Formula	Space group	System	Method	Remark	Result
rhombohedral Y$_3$La$_3$CaSe$_8$	R$\bar{3}$m, no. 166	-	r²SCAN+rVV10	-	formation energy -2.23 eV/atom
spinel magnesium scandium selenide	-	Sc-on-Mg antisite defect (Sc$_\text{Mg}$), at the defect's most favorable μ limit	r²SCAN with HSE06 band edges	-	formation energy with Fermi level at valence band top (charge +1) -1.02 eV; formation energy with Fermi level at valence band top (charge 0) 0.98 eV
FeRh2Se4	P-1	-	PET-OMat-S (machine-learned potential)	-	formation energy -0.32 eV/atom
C11H13BrO	P21	-	r²SCAN+rVV10	-	field gradient Vzz (O) -17.1 ×10²¹ V/m²; field gradient's asymmetry (O) 0.84; quadrupole coupling size (O) 10.6 MHz; highest NQR line (O) 2.87 MHz; field gradient Vzz (Br) 72.5 ×10²¹ V/m²; field gradient's asymmetry (Br) 0.10
cubic ZrIr$_3$(110) on top of cubic cesium lead fluoride (110)	-	-	r²SCAN+rVV10 with HSE06 band edges	this method failed a lab check: a barrier's change between two metals on one substrate	electron barrier 2.07 eV; hole barrier 0.691 eV
La5Al2Bi	I4/mcm	-	r²SCAN	-	quadrupole coupling size (Bi) 7.36 MHz; highest NQR line (Bi) 1.23 MHz
monoclinic ScSbS$_3$	P2$_1$/m, no. 11	neutral missing S atom (v$_\text{S}$), S-rich chemical potentials	HSE06+D3	-	formation energy 2.51 eV
tetragonal BiNaCs	I4/mmm, no. 139	-	r²SCAN	-	net magnetic moment 0.00 μB/atom
Sc6Os7Al16	Fm-3m	-	r²SCAN	-	permittivity at 633 nm (ε1) -1.3; permittivity at 633 nm (ε2) 16
GeTeSeS glass (atomic ratio Ge:Te:Se:S = 44:22:11:23)	-	-	r²SCAN	a learned potential made the glass	static dielectric constant 19.834
Sc2CuAu3	P4mm	-	r²SCAN	metallic, and in good metals electrons carry most of the heat	bulk over shear modulus 2.49; longitudinal sound speed 4.07 km/s; transverse sound speed 2.08 km/s; mean sound speed 2.33 km/s; Debye temperature 267 K; minimum lattice thermal conductivity 0.68 W/(m K)
WTeS on arsenene	-	-	r²SCAN+rVV10 with HSE06 band edges	-	electron barrier from the lower sheet into the upper -0.742 eV
monoclinic Ga$_2$In$_2$Ca$_3$	C2/m, no. 12	-	r²SCAN	-	field gradient Vzz (In) -12.2 ×10²¹ V/m²; field gradient's asymmetry (In) 0.88; quadrupole coupling size (In) 228 MHz; highest NQR line (In) 35.5 MHz; field gradient Vzz (Ga) 5.20 ×10²¹ V/m²; field gradient's asymmetry (Ga) 0.61
triclinic silver ditungstate	P$\bar{1}$, no. 2	-	r²SCAN	-	highest phonon frequency 1002 cm-1; highest longitudinal phonon frequency at gamma 1001 cm-1; mean phonon frequency 342 cm-1; Debye temperature of the mean phonon frequency 655 K; widest phonon gap 49 cm-1; zero point energy 63.5 meV/atom
orthorhombic Cd$_2$MgS$_3$	Imm2, no. 44	F replacing S (F$_\text{S}$), Wyckoff position 2b at (0, 0.5, 0.27), most favourable chemical potential limit for the defect	r²SCAN with HSE06 band edges	further charges may be stable	formation energy with Fermi level at valence band top (charge +1) -0.47 eV; formation energy with Fermi level at valence band top (charge -1) 4.18 eV
trigonal Zn$_2$LaSrSi$_2$	P$\bar{3}$m1, no. 164	(11$\bar{2}$0) surface plane, slab thickness = 4.2 Å	HISS	-	calculated band gap 0.00 eV
monoclinic Ga$_2$PdMg$_2$	C2/m, no. 12	-	r²SCAN	-	colour CIELAB (L*) 84; colour CIELAB (a*) 2; colour CIELAB (b*) 5; colour CIELAB (C*) 5
rhombohedral Hf$_4$BaS$_8$	R$\bar{3}$m, no. 166	-	r²SCAN+rVV10	-	shear modulus 28.7 GPa; Young's modulus 71.1 GPa; Poisson ratio 0.24; density 5.44 g/cm³; hydrostatic bulk modulus 41.3 GPa; universal anisotropy index 1.9
cubic FeMn$_7$O$_{10}$Cl$_3$	Fm$\bar{3}$m, no. 225	-	r²SCAN+U	-	site moments (Fe) -4.04 μB; site moments (Cl) 0.09 μB
monoclinic IrRb$_3$F$_6$	C2/m, no. 12	-	r²SCAN	-	mean Bader basin volume (Rb) 26.1 Å³; mean Bader basin volume (Ir) 14.0 Å³; mean Bader basin volume (F) 15.9 Å³
monoclinic iron(II) tantalate	C2/m, no. 12	(010) surface plane, slab thickness = 7.5 Å	SOGGA	-	largest spin moment on one atom 3.601 μB
monoclinic Al$_2$Cu$_2$Te$_3$Se	C2, no. 5	Cr replacing Cu (Cr$_\text{Cu}$)	HSE06	-	transition level above valence band (+1/0) 0.37 eV; transition level below conduction band (+1/0) 1.68 eV
Ba2ZnO2Cl2	C2/m	-	r²SCAN+D3(BJ)-ATM	-	static dielectric constant 10.5
tetragonal lanthanum silver oxysulfide	P4/nmm, no. 129	-	r²SCAN	-	formation energy -2.26 eV/atom
tetragonal Pd$_2$SrSi$_2$	I4/mmm, no. 139	-	r²SCAN	-	states at the Fermi level per eV per atom of its element (Sr 4d) 0.53; states at the Fermi level per eV per atom of its element (Pd 4d) 0.38; states at the Fermi level per eV per atom of its element (Si 3p) 0.56
triclinic SnKRbSeS$_2$	P$\bar{1}$, no. 2	-	r²SCAN+rVV10	-	shear modulus 7.6 GPa; Young's modulus 19.9 GPa; Poisson ratio 0.32; density 3.36 g/cm³; hydrostatic bulk modulus 17.9 GPa; universal anisotropy index 2.6
β-CdUO$_4$	-	(010) surface plane, slab thickness = 3.5 Å	HSE06	-	surface ionization energy 7.57 eV
NaLi₂AsO₄	Pmn2₁, orthorhombic	-	r²SCAN	-	electron density of states mass 0.53 m_e; effective density of conduction states at 300 K 9.6e+18 per cm³; distance to the next conduction band 1.97 eV; hole mass 6.1 m_e; hole density of states mass 5.7 m_e; effective density of valence states at 300 K 3.4e+20 per cm³
orthorhombic SnZnSr$_2$O$_5$	Cmc2$_1$, no. 36	-	HSE06	-	calculated least direct gap 3.46 eV; calculated band gap with spin-orbit coupling 3.46 eV; calculated least direct gap with spin-orbit coupling 3.46 eV
orthorhombic Rh$_3$Zr$_2$Hf	Immm, no. 71	-	r²SCAN	-	formation energy -0.91 eV/atom
YNiCu	P-6m2	-	r²SCAN	-	width of hyperbolic range 0.00 eV; mean interband ε2 from 800 to 2500 nm 36
trigonal ZrTi$_2$S$_5$Se	P3m1, no. 156	-	HSE06	-	calculated band gap 0.33 eV